Calculations on HgTlFCl₂ (P2₁/m, no. 11) with rVV10 yield a lowest optical phonon frequency at Γ (imaginary shown as negative) of 12.08 1/cm.
Calculations on AtCl₃ (Cmc2₁, no. 36) with PET-MAD-S 1.6+D3(BJ) (machine-learned potential) yield a lowest optical phonon frequency at Γ (imaginary shown as negative) of 36.49 1/cm.
Calculations on Sc2SnN (R-3m) with PBEsol yield a lowest optical phonon frequency at Γ (imaginary shown as negative) of 98.18 1/cm, an ab-plane electron-phonon resistivity at 300 K of 9.818 uOhm cm, a phonon contribution to the c-axis resistivity at 300 K of 48.00 uOhm cm, a λ of 0.178 and a mean free path le of conduction electrons at 300 K of 14.92 nm.
With PBEsol, we obtain for CoZnSi (P21/m) a lowest optical phonon frequency at Γ (imaginary shown as negative) of 110.4 1/cm.
Calculations on TaWCo6 (P4/mmm) with MACE-MPA-0 (machine-learned potential) yield a lowest optical phonon frequency at Γ (imaginary shown as negative) of 112.4 1/cm.
Calculations on Bi₂In₂PdAg (F222, no. 22) with HSE06 yield a lowest optical phonon frequency at Γ (imaginary shown as negative) of 41.75 1/cm.
Calculations on Nb₂MoCN₂ (I4/mmm, no. 139) with PET-MAD-S 1.6 (machine-learned potential) yield a lowest optical phonon frequency at Γ (imaginary shown as negative) of 44.20 1/cm.
Calculations on MoC (Cmcm) (at 12 GPa) with PBEsol yield a lowest optical phonon frequency at Γ (imaginary shown as negative) of 138.3 1/cm.
With r2SCAN, we obtain for In3Ga3AlAs7 (R3m) a lowest optical phonon frequency at Γ (imaginary shown as negative) of 29.68 1/cm, an orientation-averaged phonon thermal conductivity at 300 K of 16.99 W/(m·K), a basal-plane (⊥ c) lattice thermal conductivity at T = 300 K of 19.25 W/(m·K), a c-axis component of the lattice thermal conductivity tensor at 300 K of 12.47 W/(m·K) and a mean κ_lat of the monoisotopic crystal at T = 300 K of 17.11 W/(m·K).
Calculations on YSc2InN (P4/mmm) (+1.5% uniaxial strain along [110], other dimensions held) with HSE06 yield a lowest optical phonon frequency at Γ (imaginary shown as negative) of 111.9 1/cm.
With r2SCAN, we obtain for Cu₃NiMg₂ (R3̄m, no. 166) a lowest optical phonon frequency at Γ (imaginary shown as negative) of 105.9 1/cm.
Calculations on GaNiTi (P6̄2m, no. 189) ((101̄0)-plane biaxial strain: +0.5%) with MACE-MPA-0 (machine-learned potential) yield a lowest optical phonon frequency at Γ (imaginary shown as negative) of 114.5 1/cm.
With HISS, we obtain for ZnRh₂Ca₂ (Immm, no. 71) (remark: doubtful: it relaxed to a cell whose proportions differ from the given one's by over 8%) a lowest optical phonon frequency at Γ (imaginary shown as negative) of 110.5 1/cm.
With PET-MAD-S 1.6 (machine-learned potential), we obtain for Nb₂HfN (P4/nmm, no. 129) ((001)-plane biaxial strain: +1%) a lowest optical phonon frequency at Γ (imaginary shown as negative) of 66.40 1/cm.
With r2SCAN, we obtain for Ba3V2O8 (R-3m) (-1.5% biaxial strain in the (0001) plane) a lowest optical phonon frequency at Γ (imaginary shown as negative) of 48.87 1/cm, a mean high-frequency relative permittivity of 3.720, a directionally averaged long-wavelength refractive index of 1.929 and a signed birefringence (nε − nω) of 0.009.
Calculations on TiMg₆O₈ (Fm3̄m, no. 225) with LDA+U yield a lowest optical phonon frequency at Γ (imaginary shown as negative) of 195.7 1/cm, a mean high-frequency relative permittivity of 3.468, a directionally averaged long-wavelength refractive index of 1.862 and a signed birefringence (nε − nω) of 0.000.